DFT results

hexagonal HfNi<sub>6</sub>Ge<sub>6</sub> (P6/mmm, hexagonal)
functional: r²SCAN
unit cell volume (Z = 1): 171.8 Å³

tetragonal NiPtCu<sub>2</sub> (I4/mmm, tetragonal)
functional: optB88-vdW
unit cell volume: 101.4 Å³
number of formula units Z: 2

monoclinic Li<sub>3</sub>Co<sub>2</sub>ZnO<sub>6</sub> (C2/m, monoclinic)
functional: PBEsol
unit cell volume (24 atoms): 199.4 Å³

Fe2Co3Ni4 (C2/m)
functional: PBEsol
unit cell volume (18 atoms): 190.5 Å³
volume per atom: 10.58 Å³

tetragonal KV<sub>2</sub>S<sub>2</sub>O (P4/mmm, tetragonal)
functional: HSE06
unit cell volume (Z = 1): 110.0 Å³

rhombohedral Ag<sub>2</sub>SnCl<sub>6</sub> (R-3, rhombohedral)
functional: r2SCAN+SOC
unit cell volume (hexagonal axes, 27 atoms): 697.8 Å³
volume per atom: 25.84 Å³

tetragonal Ag<sub>2</sub>HgSiSe<sub>4</sub> (I-42m, tetragonal)
functional: PBEsol
unit cell volume: 401.8 Å³
number of formula units Z: 2
volume per atom: 25.11 Å³

CdIn2S4 (P-42m)
functional: PET-OMat-S (machine-learned potential)
unit cell volume: 187.8 Å³
number of atoms in the cell: 7

tetragonal TlS (I4/mcm)
functional: PBEsol
unit cell volume: 404.7 Å³
number of formula units Z: 8
volume per atom: 25.29 Å³

rhombohedral FeF<sub>3</sub> (R-3c, rhombohedral)
functional: PBE
remark: not the ground state; doubtful
unit cell volume (hexagonal axes, Z = 6): 325.2 Å³

LiInI4 (I-4)
functional: LDA
unit cell volume (12 atoms): 437.4 Å³

hexagonal ScNb<sub>3</sub>O<sub>6</sub> (P-62m, hexagonal)
functional: HSE06
unit cell volume: 118.6 Å³
number of formula units Z: 1

trigonal Mg<sub>2</sub>ZnO<sub>3</sub> (P-3m1, trigonal)
functional: HSE06
unit cell volume: 56.64 Å³
number of atoms in the cell: 6

PtTe2 (P-3m1)
functional: r2SCAN+rVV10
unit cell volume: 74.97 Å³
number of atoms in the cell: 3
volume per atom: 24.99 Å³

orthorhombic ordered Ta<sub>0.5</sub>Nb<sub>0.5</sub>N (Imm2, orthorhombic)
functional: PET-OMat-S (machine-learned potential)
unit cell volume (8 atoms): 88.24 Å³

tetragonal Ti<sub>2</sub>Co<sub>3</sub>Al (P4/mmm, tetragonal)
functional: PET-OMat-S (machine-learned potential)
unit cell volume: 76.53 Å³
number of formula units Z: 1

monoclinic Bi<sub>2</sub>CdS<sub>4</sub> (C2/m, monoclinic)
functional: PBE
unit cell volume: 720.4 Å³
number of formula units Z: 4

In2AsP (P3m1)
functional: PBEsol
unit cell volume: 106.4 Å³
number of formula units Z: 1

monoclinic Tm<sub>5</sub>S<sub>7</sub> (C2/m, monoclinic)
functional: r2SCAN+rVV10
unit cell volume (Z = 2): 558.0 Å³
volume per atom: 23.25 Å³

hexagonal Ti<sub>2</sub>GeN (P6<sub>3</sub>/mmc, hexagonal)
functional: TM
unit cell volume: 100.8 Å³
number of atoms in the cell: 8

WReS3Se (P3m1)
functional: optB88-vdW
unit cell volume (Z = 1): 112.7 Å³
volume per atom: 18.78 Å³

cubic ScN
functional: PBEsol
unit cell volume (Z = 4): 89.08 Å³

hexagonal Mo<sub>4</sub>AlC<sub>3</sub> (P6<sub>3</sub>/mmc, hexagonal)
functional: PBEsol
unit cell volume (Z = 2): 189.6 Å³
volume per atom: 11.85 Å³

triclinic (C<sub>8</sub>H<sub>12</sub>N<sub>2</sub>)(C<sub>2</sub>H<sub>2</sub>O<sub>4</sub>) (P-1, triclinic)
functional: r2SCAN+rVV10
unit cell volume (Z = 1): 250.2 Å³